r²SCAN run on Zn₄CuY₅ in No. 123 finished: single-crystal elastic constant C11 = 104 GPa, single-crystal elastic constant C12 = 47.0 GPa, single-crystal elastic constant C13 = 49.6 GPa, single-crystal elastic constant C33 = 102 GPa, single-crystal elastic constant C44 = 44.3 GPa, single-crystal elastic constant C66 = 45.1 GPa
r2SCAN with HSE06 band edges run on Y₅Ge₃/ZnO(0001) contact (remark: this method failed its lab check) finished: electron injection barrier = -0.64 eV, hole injection barrier = 3.14 eV
r2SCAN+U run on V₂Ti₂O₇ in No. 12 finished: average spin moment per V atom including induced moments = 2 μB
HSE run on a-O₀.₇₁₄₃Nb₀.₂₈₅₇, germanium substitutional on niobium (Ge(Nb)), avg. over sites (remark: this method failed its lab check; a learned potential made the glass; the carrier often lies away from the defect) finished: ε(2-/-) − Ev = 3.95 eV, Ec − ε(2-/-) = 0.37 eV, ε(3-/2-) − Ev = 3.80 eV, Ec − ε(3-/2-) = 0.51 eV
r2SCAN with HSE06 band edges run on AlGa₇As₈ in No. 216, carbon substitutional on arsenic (C(As)), 16e (0.38, 0.38, 0.38) finished: ε(-/0) − Ev = 0.04 eV, Ec − ε(-/0) = 1.43 eV
r2SCAN+rVV10 run on PbNa₃K₃I₈ in No. 166 finished: average Bader volume per K atom = 22.4 Å3, average Bader volume per Na atom = 10.4 Å3, average Bader volume per Pb atom = 27.1 Å3, average Bader volume per I atom = 57.3 Å3
r²SCAN run on Co2Ni5Pd in Pbam finished: g(EF) = 1.27 per eV per atom
r2SCAN+rVV10 run on amorphous B66C34 at 2.868 g/cm³ (remark: a learned potential made the glass) finished: elastic modulus = 506.404 GPa, average coordination number Z = 5.130, mean bond length ⟨d⟩ = 1.678 Å, energy of formation from the elements = 0.368 eV atom⁻¹, pressure = 18.837 GPa
r2SCAN+U run on IrCuAsO₆ in No. 15 finished: Cu-site μ_spin magnitude (incl. SOC) = 0.73 μB, Ir-site μ_spin magnitude (incl. SOC) = 0.60 μB
rMS-RPBEl run on Co₇Fe in No. 65 (remark: doubtful: it includes the strain energy of another functional's geometry) finished: energy relative to the Fm3̄m phase = 5.22 meV per atom
r2SCAN+U run on Ba4Mn3O10 in Cmce, (010) surface, ending in BaO over Mn finished: theoretical E_gap at the surface = 2.34 eV
MACE-MPA-0 (machine-learned potential) run on CoB2O4 in C2/c (remark: not the ground state) finished: K0 = 164 GPa
r2SCAN+rVV10 run on GaF₃(011̄2) (R3̄c) on an YScO₃(110) (Pnma) substrate finished: interfacial work of separation = 2.15 J m⁻², minimum atom–atom distance between film and substrate = 1.82 Å, interface dipole = 2.40 eV
r²SCAN run on CuTe7Se8O32 in P1 (remark: the magnetic order is undecided) finished: largest site-resolved magnetic moment = 0.69 μB, magnetic polarization J = 0.02 T, magnetic energy difference ΔE = E_other − EFM (lowest-energy other order) = 0.0 meV per magnetic atom
r²SCAN run on Ga₁₀NiNd₃ in No. 47 finished: maximum ρλ over the transport axes = 68.8 ×10⁻¹⁶ Ω m²
r2SCAN+D3(BJ) run on Pb₄H₆Cl₁₀Si₄ in No. 2, at p = 3 GPa finished: lowest optical-branch frequency at the BZ center (negative for an imaginary mode) = 27.19 1/cm